{"compound": "Zn3Cu2SiS6", "space_group": "#8", "method": "HSE", "volume [Å³ per atom]": 19.0}
{"compound": "PbSrGeO4", "space_group": "#19", "system": "at 300 K", "method": "r²SCAN", "lattice thermal conductivity [W/(m K)]": 1.5, "isotopically pure lattice thermal conductivity [W/(m K)]": 1.5, "lattice thermal conductivity in 100 nm grains [W/(m K)]": 1.2, "lattice thermal diffusivity [mm²/s]": 0.71, "isochoric heat capacity [MJ/(m³ K)]": 2.14, "heat capacity weighted anharmonic linewidth percent of frequency": 3.3}
{"compound": "FeMn5Ge3 (11-20) surface", "space_group": "#193", "method": "r²SCAN", "surface energy [J/m²]": 1.23}
{"compound": "MgCuFrSe2", "space_group": "#67", "method": "r2SCAN+rVV10", "volume [Å³ per atom]": 28.9}
{"compound": "HfZr3Ru4", "space_group": "Pmmm", "method": "r²SCAN", "plasma frequency [eV]": 4.63, "rms Fermi velocity [×10⁵ m/s]": 8.00, "resistivity times mean free path [×10⁻¹⁶ Ω m²]": 18.7, "lowest plasma frequency [eV]": 4.55, "highest plasma frequency [eV]": 4.69, "resistivity times mean free path along best axis [×10⁻¹⁶ Ω m²]": 18.3}
{"compound": "ThNiRbS3", "space_group": "#63", "method": "r2SCAN+rVV10", "field gradient Vzz (Rb) [×10²¹ V/m²]": -1.38, "field gradient's asymmetry (Rb)": 0.97, "quadrupole coupling size (Rb) [MHz]": 4.45, "highest NQR line (Rb) [MHz]": 2.55, "field gradient Vzz (Ni) [×10²¹ V/m²]": -17.2, "field gradient's asymmetry (Ni)": 0.89}
{"compound": "Co3NiLa4O12", "space_group": "#2", "method": "r2SCAN+U", "volume [Å³ per atom]": 11.5}
{"compound": "NiAuPd3Ag", "space_group": "P-6m2", "method": "PBEsol+SOC", "net magnetic moment [μB per atom]": 0.18}